{"compound": "In₄N₂PAs", "space_group": "Pm", "method": "PET-MAD-S 1.6 (machine-learned potential)", "atomic volume [Å³/atom]": 20.5}
{"compound": "Sr₃AsP", "space_group": "P2₁/c", "method": "r2SCAN+rVV10", "atomic volume [Å³/atom]": 31.4}
{"compound": "ordered LaAs₀.₇₅P₀.₂₅", "space_group": "Cmmm", "method": "r2SCAN+rVV10", "atomic volume [Å³/atom]": 29.0}
{"compound": "Mg₆S₃OSe₂", "space_group": "P1", "method": "DFT (PBEsol)", "atomic volume [Å³/atom]": 21.3}
{"compound": "GaₓAs₁₋ₓP (x = 0.867)", "space_group": "F4̄3m", "system": "statistically disordered mixed crystal", "method": "r2SCAN meta-GGA", "remark": "The cell didn't keep the structure that is given, since it was strained by 5%, so its values are those of a distorted form", "atomic volume [Å³/atom]": 20.6}
{"compound": "cesium silver lead bromide Cs₂AgPbBr₆", "space_group": "I4/m", "method": "HSE06 hybrid DFT", "atomic volume [Å³/atom]": 36.2}
{"compound": "barium hafnium sulfide Ba₅Hf₄S₁₃", "space_group": "I4/mmm", "method": "MACE-MPA-0 (machine-learned potential)", "atomic volume [Å³/atom]": 25.8}
{"compound": "Mg₂Sc₂Mn intermetallic", "space_group": "I4/mmm", "method": "PET-OMat-S (machine-learned potential)", "atomic volume [Å³/atom]": 20.5}